Computed values

compound, symmetry, system, theory, r2SCAN molecular adsorption energy of CH4 [eV]
LuCo2B2, I4/mmm, (001) surface, r2SCAN, -0.24